Calculated properties

NbRhCo4 (F-43m) by PBEsol -> formation energy per atom -0.2 eV per atom
BiOBr/PtTe2 vdW heterojunction by r²SCAN+rVV10 with HSE06 band edges (remark: unreliable, as it has next to no gap) -> CBO (BiOBr − PtTe2) -0.921 eV